Calculated properties

At the r2SCAN+rVV10 level, Au3Cs3As2 (Cmce) shows a formation enthalpy of -0.6 eV/atom.
At the DFT-PBE level, v_O[0] (next to 1 Ga) in AlGa2ScO6 (Cm) (30-atom supercell) shows a theoretical max. energy gap near E_F of 2.226 eV and a theoretical gap between the highest occupied and lowest unoccupied levels of 2.226 eV.
At the DFT-r2SCAN level, Zr2SiSb3 (P-4m2) shows an atomic volume of 22 A^3/atom.
At the r2SCAN+U level, CrOsO4 (P21212) shows a crystal density of 8.28 g/cm^3 and an E_compound − E_competing phases of 10 meV atom⁻¹.
According to r2SCAN+rVV10, cristobalite-type boron arsenate has a theoretical band gap E_g of 5.5 eV.
At the anisotropic Eliashberg theory in PBEsol level, SrCd2 (P63/mmc) shows an anisotropic Eliashberg T_c of 0.2 K.
At the MACE-MPA-0 (machine-learned potential) level, B1 tantalum carbide (uniaxial strain ε = +1.2% along [001]) shows an energy difference ΔE with respect to the unstrained lattice of 3.141 meV atom⁻¹ and a uniaxial tensile stress (negative in compression) of 7.405 GPa.
According to r2SCAN+U, Rb2Mn2O9Te2 (R3m) has a formation enthalpy of -1.6 eV/atom.
According to DFT-PBE, InRh2La (Fm-3m) has an atomic volume of 20 A^3/atom.
According to DFT-r2SCAN, anti-ThCr2Si2-type BiLa2O2 (remark: doubtful) has a mean density of states in a window of roughly ±0.4 eV centred on E_F of 0.154 states/eV per atom.
According to PBEsol+DMFT at 600 K with a fixed double counting, paramagnetic, Co3LiS8 (R-3) (double counting: fixed, kelvin: 600) has a DMFT-calculated electronic gap of the paramagnet of 0.0 eV, a DMFT mass enhancement of 2.0, a DMFT Sommerfeld coefficient C_el/T per formula unit of 43.4 mJ/(mol K²), a largest PM-state long-lived site magnetic moment along one axis calculated with DMFT of 0.5 Bohr magnetons and a highest DMFT-calculated instantaneous local moment along the quantization axis of 1.43 Bohr magnetons.
According to PET-MAD-S 1.6 (machine-learned potential), MoZrCS (P3m1) (P3m1 chemical order, 50% hetero-pairs) has a formation enthalpy of -0.9 eV/atom.
According to DFT-PBEsol, ZnSe (P63/mmc) has a lowest q = 0 optical phonon frequency ν_opt (minus sign if imaginary) of 52.00 1/cm.
According to r2SCAN+rVV10, Pb2ZrTiO6 (R3) has a formation enthalpy of -2.7 eV/atom.
At the DFT-r2SCAN level, Cr2Li8O9 (P-1) shows an atomic volume of 10 A^3/atom.
At the DFT-PBEsol level, Li (Im-3m) (+1.6% biaxial strain in the (001) plane) shows a bulk resistivity × MFP, basal plane of 9.388 10⁻¹⁶ Ω m², an out-of-plane (c-axis) ρλ product of 9.259 10⁻¹⁶ Ω m², an energy difference ΔE with respect to the unstrained lattice of -0.343 meV atom⁻¹ and a ⟨σ_∥⟩ (tension positive) of -0.085 GPa.